{"formula": "Rb4H4Te2O10·10H2O", "sg": "P-1, #2", "xc": "r2SCAN shifted to the HSE06 gap", "long-wavelength refractive index": 1.55, "ε∞": 2.41, "real part of the complex refractive index at 589 nm": 1.57, "Δn (long-wavelength limit)": 0.027, "birefringence Δn at 589 nm": 0.029, "Abbe number Vd": 57}
{"formula": "Bi3In", "sg": "P-3m1, #164", "xc": "r2SCAN+rVV10", "bulk modulus [GPa]": 34}
{"formula": "CrPd6Al", "sg": "Cmmm", "xc": "r2SCAN meta-GGA", "11 component of the elastic stiffness tensor in Voigt notation [GPa]": 212, "12 component of the elastic stiffness tensor in Voigt notation [GPa]": 149, "13 component of the elastic stiffness tensor in Voigt notation [GPa]": 160, "22 component of the elastic stiffness tensor in Voigt notation [GPa]": 216, "23 component of the elastic stiffness tensor in Voigt notation [GPa]": 143, "33 component of the elastic stiffness tensor in Voigt notation [GPa]": 213}
{"formula": "TiNbN", "sg": "P31m, #157", "xc": "HSE06 hybrid DFT", "calculated Eg [eV]": 0.00}
{"formula": "Al2CaC2", "sg": "P-3m1, #164", "case": "gap: HSE06", "xc": "r2SCAN with the gap of HSE06, with independent particles", "absorber thickness for OD = 3 at λ = 193 nm [nm]": 73, "refractive index n of the film at 193 nm": 2.76, "imaginary part of the film's refractive index at 193 nm": 1.40}
{"formula": "Fm-3m NaBr(100) on R-3m Cs2O(0001)", "xc": "r2SCAN+rVV10 with HSE06 band edges", "valence band discontinuity ΔEv (positive if higher in NaBr) [eV]": -4.39, "conduction band discontinuity ΔEc (positive if higher in NaBr) [eV]": -1.32}
{"formula": "ZnSiAsP", "sg": "I2_12_12_1, #24", "case": "C_P", "xc": "HSE06 hybrid DFT", "(0/1−) CTL above the VBM [eV]": 0.04, "(0/1−) CTL below the CBM [eV]": 1.78}
{"formula": "AgAu2", "sg": "Pnma", "xc": "r2SCAN meta-GGA", "average Bader volume of Ag [Å³]": 15.4, "average Bader volume of Au [Å³]": 18.4}
{"formula": "Ba2LaRh9", "sg": "R-3m", "xc": "r2SCAN meta-GGA", "ρ × λ (worst axis) [×10⁻¹⁶ Ω m²]": 27.7}
{"formula": "HfMg2O4", "sg": "C2/m, #12", "case": "hole-type charge carriers", "xc": "HSE06+SOC", "(S²σ/τ)_max at T = 300 K subject to abs(S) ≥ 100 μV/K [×10¹⁰ W/(m K² s)]": 7.4}
{"formula": "CoCrN2", "sg": "I-42d", "xc": "r2SCAN meta-GGA", "E_f [eV per atom]": -0.36}
{"formula": "Au2ScHgSi2", "sg": "P-6m2, #187", "xc": "HSE06 hybrid DFT", "minimum optical phonon frequency ω_min at the Γ point (imaginary modes negative) [cm-1]": 65.24}